Simulation summary

BiCdLi2MgSb (Pmm2), +1.8% shear, axes [001] and [100] by r²SCAN => lowest zone-center optical phonon frequency (negative if imaginary) 50.83 cm-1
zinc indium selenide (P-42m), +2% (001) biaxial strain by LDA => lowest zone-center optical phonon frequency (negative if imaginary) 52.62 cm-1
GeMnZn (P4/nmm), using the MgMnGe cell parameters by r²SCAN (remark: doubtful) => lowest zone-center optical phonon frequency (negative if imaginary) 67.22 cm-1
ordered PbMo0.5W0.5O4 (I-4) by PET-MAD-S 1.6 (machine-learned potential) => lowest zone-center optical phonon frequency (negative if imaginary) 57.47 cm-1
GeSi2 (P-3m1), external pressure of 0.5 GPa by r²SCAN => lowest zone-center optical phonon frequency (negative if imaginary) 79.60 cm-1, lattice thermal conductivity (κ_xx + κ_yy + κ_zz)/3 at 300 K 81.58 W m-1 K-1, phonon thermal conductivity κ_ph in the plane normal to c at 300 K 88.44 W m-1 K-1, κ_L,c(300 K) 67.86 W m-1 K-1, average κ_L at 300 K (isotopically pure) 94.58 W m-1 K-1
VSe2 (Pbca) by GGA-PBEsol => lowest zone-center optical phonon frequency (negative if imaginary) 48.10 cm-1
GeHf2S4Se2 (Cm), uniaxial [010] strain of -1% by rVV10 => lowest zone-center optical phonon frequency (negative if imaginary) -48.78 cm-1
CsK2Br3 (I4/mmm) by SevenNet-l3i5 (machine-learned potential) => lowest zone-center optical phonon frequency (negative if imaginary) 18.52 cm-1
Ga5InSe3Te3 (Cm), uniaxial [010] strain of -2% by PET-OMAD-S+D3(BJ) (machine-learned potential) => lowest zone-center optical phonon frequency (negative if imaginary) 34.92 cm-1
MnSnN2 (I-42d) by GGA-PBEsol (remark: not the ground state) => lowest zone-center optical phonon frequency (negative if imaginary) 132.8 cm-1
LuInF4 (C2/c) by PET-MAD-S 1.6 (machine-learned potential) => lowest zone-center optical phonon frequency (negative if imaginary) 28.30 cm-1
TaIrRhNi (Pmmm) by GGA-PBEsol => lowest zone-center optical phonon frequency (negative if imaginary) 119.6 cm-1, electron-phonon interaction constant lambda 0.281, mean free path of electrons at 300 K 6.853 nm
As2MgO6 (C2/m) by GGA-PBEsol => lowest zone-center optical phonon frequency (negative if imaginary) 88.63 cm-1, mean high-frequency relative permittivity 3.474, directionally averaged long-wavelength refractive index 1.864
As2AuK5 (R-3m) by r²SCAN => lowest zone-center optical phonon frequency (negative if imaginary) 48.30 cm-1
AuAlS2 (Pccm) by LDA (remark: doubtful: it relaxed to a cell whose proportions differ from the given one's by over 8%) => lowest zone-center optical phonon frequency (negative if imaginary) 44.38 cm-1
Al3RhSc3Si2 (P-62m) by MACE-MPA-0 (machine-learned potential) => lowest zone-center optical phonon frequency (negative if imaginary) 138.8 cm-1
ordered In0.125Ga0.875Se0.75S0.25 (P3m1), external pressure of 1 GPa by PET-OMAD-S+D3(BJ) (machine-learned potential) => lowest zone-center optical phonon frequency (negative if imaginary) 18.19 cm-1
FH2Li3 (Immm) by PBE0-1/3+SOC => lowest zone-center optical phonon frequency (negative if imaginary) 275.1 cm-1
Ag3Ti (P63/mmc), -2% (0001) biaxial strain by r²SCAN (remark: doubtful) => lowest zone-center optical phonon frequency (negative if imaginary) -186.1 cm-1
chalcopyrite ZGP by r2SCAN+D3(BJ) => lowest zone-center optical phonon frequency (negative if imaginary) 100.6 cm-1, mean high-frequency relative permittivity 10.48, directionally averaged long-wavelength refractive index 3.237 [measured: electronic permittivity 10.07 (chalcopyrite), refractive index 3.09 (chalcopyrite)]
LaNi4Sr (F-43m) by GGA-PBEsol => lowest zone-center optical phonon frequency (negative if imaginary) 112.8 cm-1, electron-phonon interaction constant lambda 0.438, mean free path of electrons at 300 K 3.502 nm
HfMgO5Si (Cc) by r2SCAN+D3(BJ) => lowest zone-center optical phonon frequency (negative if imaginary) 87.70 cm-1, mean high-frequency relative permittivity 3.187, directionally averaged long-wavelength refractive index 1.785
Ga2O6Pb3 (I4/mmm) by GGA-PBEsol => lowest zone-center optical phonon frequency (negative if imaginary) -69.19 cm-1, mean high-frequency relative permittivity 7.387, directionally averaged long-wavelength refractive index 2.718
CdI2-type silicon disulfide (P-3m1), +1% [11-20] uniaxial strain, lateral dimensions fixed by rVV10 => lowest zone-center optical phonon frequency (negative if imaginary) 219.4 cm-1